Computed values

At the r²SCAN level, Zn$_9$Co$_2$Sc$_3$ [#71] shows a total magnetic moment of 0.00 μB per formula unit.
At the r²SCAN level, Bi$_2$Tl$_5$Cs [#71] shows a total spin moment of 0.00 μB/formula unit.
According to GGA-PBEsol, ReNbSSe$_3$ [#156] has a net magnetic moment per f.u. of 0.20 Bohr magnetons.
According to r²SCAN, Al$_2$Ga$_2$Co [#99] has a net moment per formula unit of 0.00 μB.
According to r²SCAN, Rh$_3$Ca$_2$P [#166] has a magnetic moment of 0.00 μB/formula unit.
According to r²SCAN, FeWN2 [P63/mmc] has a magnetic moment of 4.0 μB/formula unit.
According to r2SCAN+U, Mn$_2$PbSrSi$_2$O$_9$ [#29] has a magnetic moment of 0.00 μB per formula unit.
At the r²SCAN level, Bi$_4$PbCd$_3$Cs$_2$ [#115] shows a magnetic moment of 0.00 μB per formula unit.
At the GGA-PBEsol level, WNb2VO8 [Pm] (remark: another spin order may be lower) shows a magnetic moment of 1.71 μB/formula unit.
According to r2SCAN+rVV10, Na4PbSb2 [R-3m] has a total magnetic moment per formula unit of 0.00 μB.
According to r2SCAN+rVV10, NiZr$_3$N [#63] has a magnetic moment of 0.00 μB/formula unit.
At the r2SCAN+rVV10 level, PbSrGeSe$_4$ [#40] shows a total magnetic moment per formula unit of 0.00 μB.
According to LDA, Mn$_4$V$_3$Si [#47] (remark: another spin order may be lower) has a magnetic moment of 0.98 μB/formula unit.
According to r2SCAN+rVV10, AcOI [#129] has a total magnetic moment of 0.00 μB/formula unit.
At the r²SCAN level, Lu$_3$O$_4$ [#227] shows a total magnetic moment per formula unit of 0.00 μB.
At the r²SCAN level, WMo7N12 [P1] shows a net magnetic moment per f.u. of 0.00 Bohr magnetons.